Formula, Symmetry, Case, Functional, Remark, Result
KNaMoO2F4, P4/nmm, -, r2SCAN shifted to the HSE06 gap, -, "refractive index perpendicular to the c axis at 589 nm 1.53; n (E ∥ c, λ = 589 nm) 2.01"
Zn2SnGeP4, I-4, -, r2SCAN, -, Kurtz–Perry effective second-harmonic generation coefficient d_KP 69.8 pm/V; maximum SHG coefficient d for parallel pump and harmonic polarizations 95.3 pm/V; Miller's rule coefficient Δ 0.079 pm/V
orthorhombic YAgSe2 (yttrium silver selenide), "P2_12_12_1, orthorhombic", -, r2SCAN shifted to the HSE06 gap, -, long-wavelength index of refraction 2.69; electronic dielectric constant 7.23; 589 nm refractive index 2.97; optical birefringence (λ → ∞) 0.097; 589 nm birefringence 0.110; energy at which direct absorption first reaches 1 per micrometre 2.69 eV
orthorhombic CuZn2Si (copper zinc silicide), "Pmm2, orthorhombic", using the CuZn2Al cell parameters, LDA (VWN), doubtful, ⟨v_F⟩ 8.608 10⁵ m/s
orthorhombic Tm-Au compound TmAu3, "Pmmn, orthorhombic", -, r2SCAN, -, DOS at the Fermi level (SOC included) 0.33 per eV per atom
interface between Re (0001) and SiO2 (0001) (quartz structure), -, -, r2SCAN+rVV10 with HSE06 band edges, -, electron injection barrier 2.91 eV
tetragonal BaSr2AlO4F, "I4/mcm, tetragonal", self-trapped electron polaron, r2SCAN, -, self-trapping energy 0.17 eV; level position below the CBM 1.22 eV; lattice distortion energy 1.05 eV
Cd8Te7Se, F-43m, "Te on Se's site, in the growth that favours it most", r2SCAN+rVV10 with HSE06 band edges, "Its formation energy is below zero at every Fermi level, so either the crystal takes up this defect in bulk, or a competing phase that would limit it isn't listed", defect formation energy at mid-gap -0.13 eV
rhombohedral MgZnTeSe, "R3m, rhombohedral", "substitutional nitrogen on the tellurium site (N_Te), Δμ at the growth limit of lowest defect ΔH_f", r2SCAN+rVV10 with HSE06 band edges, -, E_form at the VBM (q = 0) 2.83 eV; E_form at the VBM (q = -1) 2.94 eV
blödite-type Na2Fe(SO4)2·4H2O, -, -, r2SCAN+U, -, formation energy -1.51 eV atom⁻¹
monoclinic Sr2ZrSnO6 (strontium zirconium tin oxide), "P2_1/c, monoclinic", -, r2SCAN, -, rms atomic displacement of strontium per Cartesian direction at 298 K 0.085 Å; rms atomic displacement of zirconium per Cartesian direction at 298 K 0.056 Å; rms atomic displacement of tin per Cartesian direction at 298 K 0.052 Å; rms atomic displacement of oxygen per Cartesian direction at 298 K 0.087 Å
monoclinic Ca5B3O9F, "Cm, monoclinic", -, r2SCAN, -, median optical transition energy 11.09 eV
monoclinic Rb2Y2USe6 (rubidium yttrium uranium selenide), "C2/m, monoclinic", -, r2SCAN+rVV10, -, ⟨q_Bader⟩(Rb) 0.81 e; ⟨q_Bader⟩(Y) 1.97 e; ⟨q_Bader⟩(U) 2.01 e; ⟨q_Bader⟩(Se) -1.26 e
orthorhombic Sc-Ru-Al compound ScRu6Al5, "Immm, orthorhombic", -, r2SCAN, "metallic, and in good metals electrons carry most of the heat", "bulk-to-shear modulus ratio 2.08; longitudinal sound velocity 6.53 km/s; shear wave velocity 3.54 km/s; average sound velocity 3.95 km/s; characteristic Debye temperature Θ 490 K; κ_L,min 1.3 W/mK"
tetragonal Nb-Ir compound Nb8Ir, "I4/mmm, tetragonal", -, r2SCAN, -, formation energy -0.20 eV atom⁻¹
cubic Ra2PaAmO6 (radium protactinium americium oxide), "Fm-3m, cubic", -, HSE06, -, calculated band-gap energy 3.11 eV